Calculated properties

tetragonal CuCoO₄ (space group No. 109), pressure: 4 GPa by HSE06 hybrid DFT => total magnetic moment per atom 0.33 μ_B/atom
Ce2Ni2Zn (space group Immm) by r2SCAN meta-GGA => Vzz at the Ni nucleus 8.78 ×10²¹ V/m², electric field gradient asymmetry η at the nickel nucleus 0.10, magnitude of the Ni quadrupole coupling constant 34.4 MHz, max. NQR freq. (Ni) 17.2 MHz, Vzz at the Zn nucleus 5.77 ×10²¹ V/m², electric field gradient asymmetry η at the zinc nucleus 0.70
orthorhombic PdSr (space group No. 63) by r²SCAN with spin–orbit coupling (remark: The undoped crystal's own electrons and holes change the coefficient by 10 μV/K or more up to 10²¹ per cm³ at 300 K, up to 10²¹ at 600 K and up to 10²¹ at 900 K, and the second set's often at heavier doping and lower temperature too. Those values, of which some even have their sign reversed, hang on the overlap, and on giving electrons and holes the same relaxation time) => Seebeck coefficient Sc of the undoped material at 300 K -4 μV/K, Seebeck coefficient Sc of the undoped material at 600 K -16 μV/K, Seebeck coefficient Sc of the undoped material at 900 K -15 μV/K
monoclinic Hf₄CaSr₃O₁₂ (space group No. 6), Li-for-Ca substitution (Li(Ca)) by r²SCAN with HSE06 band edges => full width at half maximum of the emission band at 300 K for electron capture at charge 0 0.66 eV